First-principles data

Calculations on monoclinic Ga2InScO6 (Cm) with MACE-MPA-0 (machine-learned potential) yield a conventional cell volume of 249.6 Å³ and a number of atoms in the cell of 20.
With rev-vdW-DF2, we obtain for tetragonal InMg2 (I4/mmm) a unit cell volume (Z = 2) of 138.1 Å³.
With r²SCAN+D3(BJ), we obtain for orthorhombic ordered Al0.25In0.75N (Amm2) a unit-cell volume of 234.5 Å³ and a number of atoms in the cell of 16.
Calculations on MoPd2 (Cmcm) with r²SCAN yield a cell volume of 178.7 Å³ and a number of formula units Z of 4.
Calculations on cubic CuNi4W (F-43m) with GGA-PBEsol yield a unit cell volume (Z = 4) of 272.7 Å³.
Calculations on stannite CdCu2GeSe4 with PET-OMat-S+D3(BJ) (machine-learned potential) yield a unit cell volume of 365.8 Å³ and a number of formula units Z of 2.
Calculations on trigonal PtNbS4 (P-3m1) with LDA yield a cell volume V (6 atoms) of 106.8 Å³.
With GGA-PBEsol, we obtain for orthorhombic TiZrHfN3 (Imm2) a cell volume of 130.9 Å³ and a number of formula units Z of 2.
Calculations on Rb2CuFeCl6 (Fm-3m) with r²SCAN+U+rVV10 yield a unit-cell volume of 936.4 Å³ and a number of atoms in the cell of 40.
Calculations on monoclinic SnZrSe4 (P2_1/m) with HSE06+D3 yield a cell volume V of 318.6 Å³ and a number of formula units Z of 2.
Calculations on orthorhombic Zn2AgBa2 (Amm2) with r²SCAN yield a cell volume V of 310.4 Å³ and a number of atoms in the cell of 10.
Calculations on rhombohedral InP3 (R-3m) with PET-MAD-S 1.6 (machine-learned potential) yield a volume of the conventional unit cell (hexagonal axes) of 489.1 Å³, a number of formula units Z of 6 and a volume per atom of 20.38 Å³.
With MACE-MPA-0 (machine-learned potential), we obtain for Li2HfSSe2 (C2/m) a cell volume V of 513.4 Å³, a number of atoms in the cell of 24 and a volume per atom of 21.39 Å³.
Calculations on rhombohedral Na3SiS3F (R3m) with r²SCAN yield a unit cell volume (hexagonal axes) of 480.0 Å³ and a number of formula units Z of 3.
With HSE06, we obtain for orthorhombic GaAlIn2Sc8 (Imm2) a conventional cell volume of 529.5 Å³ and a number of formula units Z of 2.
With HSE06, we obtain for trigonal HfFr2H6 (P-3m1) a unit cell volume (9 atoms) of 191.6 Å³.